First-principles data

Ce3AlVS7 (cerium aluminum vanadium sulfide) (space group P6_3) (at 300 K) was studied in DFT (r2SCAN), where its lattice thermal conductivity along the a axis within a single 100 nm grain equals 1.1 W/m-K, its b-axis κph within one 100 nm crystallite equals 1.1 W/m-K and its intragranular κ_lat along the c axis (grain size 100 nm) equals 2.0 W/m-K.

BaW2O6 (barium tungsten oxide) (space group C2/m) (at 600 K) was studied in r²SCAN+U, where its lattice thermal conductivity along the a axis within a single 100 nm grain equals 2.0 W/m-K, its b-axis κph within one 100 nm crystallite equals 2.1 W/m-K and its intragranular κ_lat along the c axis (grain size 100 nm) equals 1.0 W/m-K.

BaAgB9O15 (space group R3c) (at 300 K) was studied in DFT (r2SCAN), where its lattice thermal conductivity along the a axis within a single 100 nm grain equals 0.95 W/m-K and its b-axis κph within one 100 nm crystallite equals 0.95 W/m-K.

ScAlWO6 (scandium aluminum tungsten oxide) (space group P-31c) (at 600 K) was studied in DFT (r2SCAN), where its lattice thermal conductivity along the a axis within a single 100 nm grain equals 2.9 W/m-K, its b-axis κph within one 100 nm crystallite equals 2.9 W/m-K and its intragranular κ_lat along the c axis (grain size 100 nm) equals 2.5 W/m-K.

wurtzite AlSb (space group P63mc) (at 300 K) was studied in r²SCAN+rVV10, where its lattice thermal conductivity along the a axis within a single 100 nm grain equals 15 W/m-K, its b-axis κph within one 100 nm crystallite equals 15 W/m-K and its intragranular κ_lat along the c axis (grain size 100 nm) equals 14 W/m-K.

Within DFT (r2SCAN), FePt2O6 (iron platinum oxide) (space group P-31m) (at 600 K) (remark: metallic, and in good metals electrons carry most of the heat; the lattice part leaves out scattering by electrons, so may be too high) is found to have a lattice thermal conductivity along the a axis within a single 100 nm grain of 4.6 W/m-K, a b-axis κph within one 100 nm crystallite of 4.6 W/m-K and an intragranular κ_lat along the c axis (grain size 100 nm) of 2.6 W/m-K.

Within DFT (r2SCAN), SrHfO3 (strontium hafnium oxide) (space group R-3) (at 300 K) is found to have a lattice thermal conductivity along the a axis within a single 100 nm grain of 4.9 W/m-K, a b-axis κph within one 100 nm crystallite of 4.9 W/m-K and an intragranular κ_lat along the c axis (grain size 100 nm) of 3.2 W/m-K.

Within DFT (r2SCAN), ordered CuGa0.5Al0.5S2 (space group I-42m) (at 600 K) is found to have a lattice thermal conductivity along the a axis within a single 100 nm grain of 2.4 W/m-K, a b-axis κph within one 100 nm crystallite of 2.4 W/m-K and an intragranular κ_lat along the c axis (grain size 100 nm) of 1.7 W/m-K.